Computed values

Zn₂GeSiAs₄ (#7) by HSE06 => unit cell volume 355.8 Å³, number of formula units Z 2, volume per atom 22.24 Å³
IrMoO5 (P-1) by r²SCAN+rVV10 => unit cell volume 791.0 Å³, number of formula units Z 10
AsB$_2$Sb (P-4m2) by PBEsol => conventional cell volume 62.89 Å³, number of formula units Z 1, volume per atom 15.72 Å³
rhombohedral perovskite potassium niobate by CHGNet 0.3.0 (machine-learned potential) => volume of the conventional unit cell (hexagonal axes) 205.5 Å³, number of atoms in the cell 15, volume per atom 13.70 Å³
Rh$_{12}$Si$_6$Sr (R-3m) by r2SCAN => volume of the unit cell (hexagonal axes) 866.4 Å³, number of formula units Z 3
hexagonal diamond silicon (P6$_3$/mmc) by EDIP (force field) => cell volume V (4 atoms) 80.09 Å³, volume per atom 20.02 Å³
Cd$_5$SSe$_3$Te (I4mm) by r2SCAN => unit-cell volume 476.0 Å³, number of formula units Z 2
InTi$_2$ (Cmcm) by optB88-vdW => unit cell volume 221.1 Å³, number of atoms in the cell 12
HfAlN (P31m) by MACE-MPA-0 (machine-learned potential) => unit-cell volume 117.2 Å³, number of formula units Z 3
LuAP (R3c) by LDA => volume of the unit cell (hexagonal axes, 30 atoms) 293.0 Å³, volume per atom 9.766 Å³
HfS$_4$Te (C2/m) by rVV10 => volume of the conventional unit cell (12 atoms) 288.9 Å³
As$_6$Cd$_2$Ge$_3$Zn (C2) by PBEsol => volume of the unit cell (Z = 2) 580.2 Å³, volume per atom 24.17 Å³